Computed values

According to r²SCAN, Y36W5MoO72 [P-1] has a unit cell volume of 1539 Å³ and a number of atoms in the cell of 114.

At the PBEsol level, cubic Laves phase SrRh2 shows a unit cell volume of 442.9 Å³, a number of atoms in the cell of 24 and a volume per atom of 18.45 Å³.

According to HSE06+D3(BJ), Cu2SbPS8 [C2] has a unit cell volume of 560.3 Å³, a number of atoms in the cell of 24 and a volume per atom of 23.34 Å³.

At the r2SCAN+rVV10 level, PbBi2F8 [C2/m] shows a unit cell volume of 314.8 Å³, a number of formula units Z of 2 and a volume per atom of 14.31 Å³.

At the HSE06 level, Au3BiS4 [I-42m] shows a unit cell volume (16 atoms) of 388.4 Å³.

At the r2SCAN+rVV10 level, Na4MgWO6 [C2/m] shows a unit cell volume (Z = 2) of 264.5 Å³ and a volume per atom of 11.02 Å³.

According to WC, BaGa2Se2Te2 [Cccm] has a unit cell volume (Z = 4) of 884.7 Å³.

According to r2SCAN+D3(BJ)-ATM, calcium hafnate [R-3] has a unit cell volume (hexagonal axes) of 401.9 Å³ and a number of formula units Z of 6.

At the vdW-DF-cx level, Cs2Be2PAs [P-6m2] shows a unit cell volume of 148.8 Å³ and a number of formula units Z of 1.

At the SCAN level, MgCo3Al2 [P4/mmm] shows a unit cell volume of 70.50 Å³ and a number of atoms in the cell of 6.

At the r2SCAN+rVV10 level, Rb3Li2I5 [Imm2] shows a unit cell volume of 748.2 Å³ and a number of formula units Z of 2.

According to PET-OMat-S (machine-learned potential), CdGaSbSe [R3m] has a unit cell volume (hexagonal axes) of 360.5 Å³, a number of formula units Z of 3 and a volume per atom of 30.04 Å³.

At the PBE level, Mo2GaC MAX phase [P63/mmc] shows a unit cell volume (8 atoms) of 107.4 Å³ and a volume per atom of 13.43 Å³.

At the r²SCAN level, AlB3N3P [R3m] shows a unit cell volume (hexagonal axes, 24 atoms) of 205.0 Å³.

According to r²SCAN, Ag5Pd3Al [Imm2] has a unit cell volume (Z = 2) of 289.8 Å³.

At the PBEsol level, ScNbCo2Sb2 [Pmn21] shows a unit cell volume of 209.4 Å³, a number of atoms in the cell of 12 and a volume per atom of 17.45 Å³.